## InIr₃ (I4/mmm, no. 139)
HSE results
remark: doubtful: it includes the strain energy of another functional's geometry
energy of formation: -0.01 eV/atom

## BiMg₂Rh₃ (P3̄m1, no. 164)
r²SCAN results
remark: the crystal is unstable
energy to give off solid Mg: 1.08 eV per Mg atom